DFT results

Calculations on LiSrB3S6 [Cc, no. 9] with DFT (r2SCAN) yield a clamped-ion dielectric permittivity ε(∞) of 4.07, an ε_ionic of 2.91, a RI of 2.02, a birefringence of 0.370, a below-bandgap Fresnel reflectance of 0.114 and a clamped-ion polarisability of 28.1 Å³ per formula unit.